Crystal & Theory & Work of separation [J/m^2] & Smallest cross-interface atomic separation [Å] & Dipole-induced potential shift at the interface [eV] \\
\hline
trigonal Li₂CeN₂(0001)/rhombohedral InSe(0001) & r²SCAN+rVV10 & 0.403 & 2.62 & -1.66 \\